First-principles data

formula	space group	method	result
SnAs2	No. 205	DFT (r2SCAN)	cell volume (Z = 4) 290.3 Å³
Bi2Ge2S5	Pc	r2SCAN+rVV10	cell volume V 425.0 Å³; number of atoms in the cell 18; volume per atom 23.61 Å³
Hg4ZnBeTeSe5	No. 8	DFT (PBEsol)	unit cell volume 627.4 Å³; number of formula units Z 2
Ir3Mg2Ge5	No. 217	DFT (r2SCAN)	volume of the unit cell (40 atoms) 670.0 Å³
TlTb2	No. 59	DFT (r2SCAN)	unit cell volume (12 atoms) 338.5 Å³; volume per atom 28.21 Å³
CuIn2SbSe2	I-4m2	DFT (r2SCAN)	unit cell volume 335.5 Å³; number of formula units Z 2
Cu2SrF6	No. 12	DFT (r2SCAN)	cell volume V (Z = 2) 257.6 Å³
Mo2C	Pbcn	vdW-DF3-opt2	cell volume V 148.4 Å³; number of atoms in the cell 12
Zn2Ag4Zr3	No. 66	DFT (r2SCAN)	volume of the unit cell 644.4 Å³; number of formula units Z 4
SrFeRuAs2	I-4m2	DFT (r2SCAN)	unit cell volume (10 atoms) 197.4 Å³; volume per atom 19.74 Å³
pyrochlore yttrium dititanate	-	revPBE	unit cell volume 1067 Å³; number of formula units Z 8
fluorite magnesium difluoride	No. 225	r2SCAN+D3(BJ)	cell volume V 117.2 Å³; number of atoms in the cell 12
Hf2ZrC3	I4/mmm	DFT (PBEsol)	unit cell volume (12 atoms) 148.9 Å³
Ag6TeSe5	P3m1	DFT (PBE)	cell volume V 323.3 Å³; number of formula units Z 1
Hf2SrBa3S8	No. 5	WC	conventional cell volume 817.0 Å³; number of atoms in the cell 28
Rh4Cu2In2BC	I4/mmm	DFT (PBEsol)	unit cell volume (Z = 2) 263.7 Å³